crystal & symmetry & system & experiment & functional & remark & result \\
\hline
CaCrSi2O6 & Pbca & - & - & r²SCAN+U & - & volume 12.4 Å³ per atom \\
Cu2ZnSiS4 & Pmn21 & +1.5% uniaxial strain along [001], other dimensions held & unstrained Cu2ZnSiS4 (wurtz-stannite, Pmn21): smallest direct gap 3.48 eV (single crystal, E parallel to c, extrapolated to 0 K, piezoreflectance) & DD-r²SCANH & - & computed smallest direct gap 2.716 eV; median energy of the optical transitions 7.266 eV \\
BaZnSn3 & I4mm & - & - & r²SCAN & - & resistivity times mean free path along worst axis 85.8 ×10⁻¹⁶ Ω m² \\
Mg3Pd2AuIn3 & P-62m & - & - & r²SCAN & - & interband ε2 (0.5 eV) 60; interband ε2 (0.75 eV) 70; interband ε2 (1 eV) 42; interband ε2 (1.25 eV) 49; interband ε2 (1.5 eV) 32; interband ε2 (2 eV) 20 \\
hexagonal WSi2 & P6222 & +0.5% uniaxial strain along [1-100] & - & PBEsol & - & lowest optical phonon at the zone centre (negative if imaginary) 154.9 cm⁻¹ \\
ordered ZnTe0.8S0.2 & Imm2 & holes & - & HSE06+SOC & - & Seebeck coefficient at 900 K (doping 1e+18 per cm³) 573 μV/K; Seebeck coefficient at 900 K (doping 1e+19 per cm³) 376 μV/K; Seebeck coefficient at 900 K (doping 1e+20 per cm³) 187 μV/K; Seebeck coefficient at 900 K (doping 1e+21 per cm³) 74 μV/K \\
ordered LiBaSb0.5As0.5 & P-6m2 & H at an interstitial site & - & HSE06 & - & transition level above valence band (+1/-1) 0.51 eV; transition level below conduction band (+1/-1) 0.83 eV \\
Fe8GaC4 & I4/m & lattice fixed to that of Fe8GaN4 & - & PBEsol+DMFT & - & largest lasting moment of a d shell in the paramagnet 0.899 μB; largest instantaneous moment of a d shell 1.933 μB; mass enhancement of the quasiparticles 2.068 \\
ordered BeSnAs1.5P0.5(20-1) surface & C2 & - & - & r²SCAN+rVV10 & - & surface energy 0.99 J/m² \\
hexagonal TaB2(10-11)/cubic InAs(110) & - & - & - & r²SCAN+rVV10 & this method failed a lab check: work of separation & work of separation 1.13 J/m² \\
Ca4IrO6 & R-3c & - & - & r²SCAN & - & percent change of axes for 1 percent of volume (a) 0.39; percent change of axes for 1 percent of volume (c) 0.22 \\
C8H14F2O5 & P-1 & - & - & r²SCAN+rVV10 & - & energy above hull 234 meV/atom; cohesive energy 4.40 eV/atom; density 1.58 g/cm³ \\
C6H6ClN & Pnma & - & - & r²SCAN+rVV10 & - & distance to the next valence band 0.00 eV \\
TiO2(100) (P42/mnm)/rhombohedral Sr2NBr(10-11) interface & - & - & - & r²SCAN+rVV10 with HSE06 band edges & - & valence offset (film less substrate) -2.44 eV; conduction offset (film less substrate) -1.94 eV \\
SrPtGeO6 & P-31c & - & - & r²SCAN & - & shear modulus 47.9 GPa; Young's modulus 125 GPa; Poisson ratio 0.31; density 6.15 g/cm³; hydrostatic bulk modulus 103 GPa; universal anisotropy index 1.0 \\
CaFeIr & Imma & - & - & r²SCAN & - & field gradient Vzz (Ca) -0.25 ×10²¹ V/m²; field gradient's asymmetry (Ca) 0.61; quadrupole coupling size (Ca) 0.249 MHz; highest NQR line (Ca) 0.051 MHz; field gradient Vzz (Fe) -7.15 ×10²¹ V/m²; field gradient's asymmetry (Fe) 0.54 \\